{"compound": "LaPdAs2", "space_group": "R-3m", "method": "PBEsol", "unit cell volume (hexagonal axes, Z = 3) [Å³]": 248.1}